According to r2SCAN+rVV10, AgLaPoS (R-3m) has a CBM effective mass of 0.89 mₑ.
At the r2SCAN+rVV10 level, (SnO2)0.73(ZrO2)0.27 glass (remark: a learned potential made the glass) shows a mean Z*_O of -2.18 e, a mean Z*_Sn of 4.15 e and a mean Z*_Zr of 4.94 e.